Calculated properties

Task: estimate the r2SCAN + spin-orbit coupling result for NaSrCoH6 (space group F-43m).
Answer: valence split off energy 0.10 eV, valence spin splitting 8 meV and conduction spin splitting 0.00 meV

Q: What does r2SCAN + spin-orbit coupling give for tetragonal Cu2LiNaCl4 (space group No. 121)?
A: The valence split off energy is 0.099 eV, the valence spin splitting is 0.00 meV and the conduction spin splitting is 0.00 meV.